Calculated properties

Crystal, Symmetry, Theory, Result
Cr2V3B6, Cmmm, r2SCAN meta-GGA, volume of the unit cell (Z = 2) 183.7 Å³; volume per atom 8.350 Å³
BaSrSnGeN4, I-4, HSE06 hybrid DFT, volume of the unit cell 262.9 Å³; number of formula units Z 2
Bi5Ti2S12, C2/m, MACE-MPA-0 (machine-learned potential), volume of the unit cell (38 atoms) 933.5 Å³
NbScSr2O6, P21/c, DFT (PBEsol), volume of the unit cell 257.9 Å³; number of atoms in the cell 20